Simulation summary

tetragonal Y4Co3Pt (P4/mmm, tetragonal) was studied in DFT (PBEsol) (remark: another spin order may be lower), where its total spin moment per formula unit equals 1.17 μB. Within r2SCAN meta-GGA, tetragonal CaPt3P (P4mm, tetragonal) is found to have a total spin moment of 0.00 μB per formula unit. Within r²SCAN+rVV10, tetragonal Ta4HgSe2 (I4/mmm, tetragonal) is found to have a magnetic moment of 0.00 μB per formula unit. orthorhombic Ra2Ba2O(O2)3 (Pmma, orthorhombic) was studied in r²SCAN+rVV10, where its magnetic moment equals 0.00 μB/formula unit.